First-principles data

Calculations on In2S3 (Pnma) with MACE-MPA-0+D3(BJ) (machine-learned potential) yield a unit-cell volume (20 atoms) of 506.7 Å³.
Calculations on ScZrSi2 (Amm2) with r2SCAN meta-GGA yield a volume of the unit cell (Z = 2) of 142.5 Å³.
With r2SCAN meta-GGA, we obtain for MgZnSSe (R3m) a unit cell volume (hexagonal axes) of 816.4 Å³, a number of formula units Z of 9 and a volume per atom of 22.68 Å³.
Calculations on Sr3Al2Se6 (I4/mmm, #139) with MACE-MPA-0 (machine-learned potential) yield a unit cell volume (22 atoms) of 600.8 Å³.
With LAK, we obtain for BaV2O6·H2O (P212121, #19) a unit cell volume of 657.6 Å³ and a number of atoms in the cell of 48.
Calculations on Ti (Im-3m) with GFN1-xTB (tight binding) yield a cell volume V (2 atoms) of 35.59 Å³.
Calculations on CsGaTe2 (Ama2, #40) with HSE06 hybrid DFT yield a volume of the unit cell (Z = 4) of 774.0 Å³ and a volume per atom of 48.37 Å³.
Calculations on Zr2SiN4 (P212121, #19) with r2SCAN meta-GGA yield a volume of the unit cell of 342.7 Å³, a number of atoms in the cell of 28 and a volume per atom of 12.24 Å³.